Formula & Space group & Case & Functional & Result \\
\hline
AgCoZnGa & No. 216 & - & MACE-MPA-0 (machine-learned potential) & lowest optical phonon frequency at Γ (imaginary shown as negative) 104.7 cm-1 \\
Zn4TeSSe2 & Pm & Pm order with 46% unlike pairs & PET-OMat-S (machine-learned potential) & volume 24.2 Å³/atom \\
Na2SrBi3ReO13 & P-3 & (0001) surface & r2SCAN+rVV10 & surface ionization potential (semilocal DFT) 8.84 eV; surface electron affinity χ from a semilocal functional 7.13 eV \\
PbGa2O5 & No. 15 & - & HSE06 hybrid DFT & volume 11.3 Å³/atom \\
Cu4Cd2HfSnS8 & Amm2 & +0.8% uniaxial strain along [100] & r2SCAN meta-GGA & volume 21.2 Å³/atom \\
Y2NbRu5B2 & No. 127 & - & r2SCAN meta-GGA & modulus of rigidity 103 GPa; E 267 GPa; Poisson's ratio ν 0.29; D_calc 9.18 g/cm^3; bulk modulus of elasticity 213 GPa; universal anisotropy index A^U 0.11 \\
Mg2FeTa2O8 & No. 15 & - & r2SCAN+U & hole mass parallel to the c-axis 35 mₑ; mh* along b 50 mₑ \\
Mg2NH & No. 166 & - & PET-OMat-S (machine-learned potential) & formation energy per atom -0.54 eV per atom \\
MnRh6Ga5 & Cmmm & - & r2SCAN meta-GGA & N(EF) 0.18 per eV per atom \\
Si & - & Cl_i-C_Si & HSE06 hybrid DFT & total spin moment for q = +1 0 μ_B; total spin moment for q = -1 0 μ_B \\
TiNbRu2 & No. 12 & - & HISS & volume 14.8 Å³/atom \\
CdZr2Mo & No. 123 & - & PBEsol+DMFT & largest lasting magnetic moment of any d shell in the paramagnetic regime 0.082 μ_B; largest instantaneous d-shell magnetic moment 1.713 μ_B; quasiparticle mass enhancement 1.039 \\
Rb2YScTe4 & No. 10 & F_Te center, defect at 2m (0.24, 0, 0.7), formation energy minimized over allowed chemical potentials & r2SCAN+rVV10 with HSE06 band edges & formation energy with the Fermi level at midgap 0.55 eV \\
SrSe2 & No. 15 & - & HSE06 hybrid DFT & calculated electronic band gap 1.44 eV \\
Ba2NpRuO6 & No. 225 & - & r2SCAN+U & λ_dip (reflectance) 680 nm; R at the reflectance dip 2 % \\
Rb2Ce2Te5 & No. 64 & - & r2SCAN+rVV10 & energy above hull (E_hull) 106 meV/atom; atomization energy per atom 3.92 eV per atom; D_calc 5.57 g/cm^3; formation energy with SOC -1.391 eV per atom \\